We ran HSE06 on KAg2Cl3 (Cmcm) and found that its computed least direct gap is 3.58 eV and its computed band gap with spin-orbit coupling is 3.30 eV.
We ran HSE06 on AgInAl4Se8 (C2) and found that its computed least direct gap is 1.77 eV and its computed band gap with spin-orbit coupling is 1.73 eV.
We ran HSE06 on NbBO4 (I-4) and found that its computed least direct gap is 6.21 eV and its computed band gap with spin-orbit coupling is 6.03 eV.
We ran HSE06 on Cs3GaTe3 (C2/m) and found that its computed least direct gap is 2.51 eV, its computed band gap with spin-orbit coupling is 2.31 eV and its computed least direct gap with spin-orbit coupling is 2.40 eV.
We ran HSE06 on montebrasite (LiAl(PO4)(OH)) and found that its computed least direct gap is 7.97 eV and its computed band gap with spin-orbit coupling is 7.94 eV.
When Rb2CaUS4 (P2/m) is calculated with r2SCAN+rVV10, the computed least direct gap is 0.74 eV.
When CuHg2AlS4 (I-4) is calculated with HSE06, the computed least direct gap is 1.34 eV and the computed band gap with spin-orbit coupling is 1.32 eV.
We ran HSE06 on Rb3Ce2TmS6 (C2/m) (remark: 4f levels left out) and found that its computed least direct gap is 3.04 eV.
We ran HSE06 on NbTcO4 (I41md) and found that its computed least direct gap is 2.05 eV.
When ordered Ge0.5Si0.5F3 (Fmmm) is calculated with HSE06, the computed least direct gap is 6.37 eV and the computed band gap with spin-orbit coupling is 5.92 eV.
When Cs2BaCl4 (Pbam) is calculated with HSE06, the computed least direct gap is 6.26 eV and the computed band gap with spin-orbit coupling is 6.22 eV.
We ran HSE06 on ScVO3 (Pnma) and found that its computed least direct gap is 2.75 eV.
When BiZrO4 (P-1) is calculated with HSE06, the computed least direct gap is 2.51 eV, the density is 7.64 g/cm³ and the energy above competing phases is 57 meV/atom.
We ran HSE06 on P2S3 (P2/c) and found that its computed least direct gap is 2.87 eV.
We ran HSE06 on Ba2ZrS4 (Pnma) and found that its computed least direct gap is 3.23 eV and its computed band gap with spin-orbit coupling is 3.23 eV.
When BaMgSbF (P4/nmm) is calculated with HSE06, the computed least direct gap is 1.75 eV, the computed band gap with spin-orbit coupling is 1.53 eV and the computed least direct gap with spin-orbit coupling is 1.53 eV.